{"formula": "LiSePS", "sg": "Pm", "xc": "PBEsol", "mean first-shell distance at the P site [Å]": 2.068}